Calculated properties

* Ni3WB4 (Cm, monoclinic): RPA@r2SCAN mixing enthalpy with respect to Cmcm WB and Cmcm NiB 79.55 meV per atom